Computed values

[LDA] SrCa2LaNi (space group P4/mmm): theoretical E_gap = 0.00 eV
[r2SCAN] Mn4GaGe3 (space group R3): Ge 4s orbital occupancy per atom = 1.5, Ge 4s-band center vs. EF (occupied states) = -8.95 eV, Ge 4p orbital occupancy per atom = 3.0, Ge 4p-band center vs. EF (occupied states) = -3.96 eV
[PET-MAD-S 1.6 (machine-learned potential)] AgIn2PSe2 (space group I-4m2): formation energy per atom = -0.47 eV/atom
[r2SCAN with HSE06 band edges] ZnO, aluminum atom occupying a zinc lattice site (AlZn), at the defect's most favorable μ limit (remark: further charges may be stable): formation energy (charge +1, Fermi level at VBM) = -2.33 eV
[r2SCAN+D3(BJ)] NbPtS2Se2 (space group Pm), two-dimensional crystal, 3-layer: energy of cleavage = 0.49 J m⁻²
[r2SCAN+U] K2NiRhF6 (space group I4/mmm): net magnetization = 0.10 μB per atom
[r2SCAN+rVV10 with HSE06 band edges] ordered Mg0.5Cd0.5Se (space group P-4m2), cadmium on the selenium site (CdSe), at the defect's most favorable μ limit (remark: further charges may be stable): formation energy (charge +2, Fermi level at VBM) = -0.28 eV, formation energy (charge +1, Fermi level at VBM) = 1.35 eV, formation energy (charge 0, Fermi level at VBM) = 3.23 eV, formation energy (charge -1, Fermi level at VBM) = 5.92 eV, formation energy (charge -2, Fermi level at VBM) = 9.09 eV
[r2SCAN] tetragonal KBH4: first-order pressure coefficient of the electronic gap = -84.9 meV/GPa, theoretical band gap volume deformation potential = 1.41 eV, theoretical hydrostatic deformation potential of the lowest direct gap (dE/d ln V) = 0.97 eV, bulk modulus −V(∂P/∂V) = 16.6 GPa
[r2SCAN] ZrCoSi (space group Pnma): d ln μ/d ln V of the magnetic moment μ = 3.86, bulk modulus −V(∂P/∂V) = 164 GPa
[r2SCAN with HSE06 band edges] post-perovskite MgGeO3 (space group Cmcm), antimony atom occupying a germanium lattice site (SbGe) (remark: further charges may be stable): no. of unpaired e⁻ (charge +1) = 0.00, no. of unpaired e⁻ (charge 0) = 1
[r2SCAN+U+rVV10] Na3Tl3MnCl8 (space group R-3m): effective hole mass parallel to the ab plane = 3.6 m_0, hole effective mass along [001] = 0.84 m_0
[r2SCAN] Ca2LaRuC4 (space group C2/m): DOS at the Fermi level = 0.34 per eV per atom
[HSE06] Ba3SiO (space group Pm-3m), on the lattice of Sr3SiO: average DOS within approximately ±0.2 eV of the Fermi level = 0.051 states/eV per atom
[PBEsol] VCuGa2 (space group P4/mmm): lowest zone-center optical phonon frequency (negative if imaginary) = 150.9 cm⁻¹, phonon-induced electrical resistivity parallel to the basal plane at 300 K = 9.295 μΩ cm, ρph(300 K) along c = 7.851 μΩ cm, electron-phonon coupling parameter = 0.116, conduction-electron mean free path at 300 K = 20.45 nm
[r2SCAN] SmScSi (space group I4/mmm): wavenumber shift per unit pressure of the highest-lying mode = 5.9 cm-1/GPa, mode Grüneisen parameter γ of the highest optical phonon = 1.64, minimum mode Grüneisen parameter for frequencies at or above 50 cm-1 = 0.7, B = 74 GPa
[PBEsol] Y2AlGaW2O12 (space group P-3), on the lattice of Sc2AlGaW2O12: lowest zone-center optical phonon frequency (negative if imaginary) = 124.7 cm⁻¹, average ε∞ = 4.941, long-wavelength refractive index n∞ averaged over polarisation directions = 2.223, optical anisotropy Δn (ne − no) = -0.059